formula	symmetry	functional	density [g/cm³]	cohesive energy [eV/atom]
Cs4(CN)I3	Cm	r2SCAN	4.19	3.41